When As₂Ba₂Mn₃O₂ [I4̄m2, #119] is calculated with PBEsol+U (remark: another spin order may be lower), the net magnetic moment is 4.95 μB per formula unit.

When Sc4MgCo [F-43m] is calculated with r2SCAN, the net magnetic moment is 0.97 μB per formula unit.

We ran r2SCAN on BO₃Rb₃ [R3̄c, #167] and found that its net magnetic moment is 0.00 μB per formula unit.

When RuPt8 [I4/mmm] is calculated with r2SCAN, the net magnetic moment is 5.55 μB per formula unit.

We ran r2SCAN on L12 GaPt₃ and found that its net magnetic moment is 0.00 μB per formula unit.

When Co₄Cu₃O₁₂Zr [Immm, #71] is calculated with r²SCAN+U, the net magnetic moment is 1.0 μB per formula unit.

When AlCu₂Pt₄Zn [P4/mmm, #123] is calculated with r2SCAN, the net magnetic moment is 0.00 μB per formula unit.

We ran WC on CrF₆HgRb₂ [Fm3̄m, #225] (remark: another spin order may be lower) and found that its net magnetic moment is 2.26 μB per formula unit.

When C₂Mn₆Ta₅Ti [I4₁md, #109] is calculated with r2SCAN, the net magnetic moment is 5.31 μB per formula unit.

We ran PBEsol on Fe₂Gd [F4̄3m, #216] (remark: another spin order may be lower) and found that its net magnetic moment is 3.02 μB per formula unit.

When AuNTi₃ [Pm3̄m, #221] is calculated with HISS (remark: doubtful: the cells may be in different spin or electronic states, so their differences needn't come from the stated change), the net magnetic moment is 2.01 μB per formula unit.

When B₃MnRe₆ [P6₃mc, #186] is calculated with PBEsol, the net magnetic moment is 0.00 μB per formula unit.

When Al₂Pt [I4/mcm, #140] is calculated with r2SCAN, the net magnetic moment is 0.00 μB per formula unit.

When NaO₂Pm [R3̄m, #166] is calculated with r2SCAN (remark: 4f moments left out), the net magnetic moment is 0.00 μB per formula unit.

We ran PBE on YCrO4 [I41/a] (remark: other calculations of this phase find no net moment) and found that its net magnetic moment is 1.00 μB per formula unit.

When LaSmSiO5 [P212121] is calculated with r2SCAN (remark: 4f moments left out), the net magnetic moment is 0.00 μB per formula unit.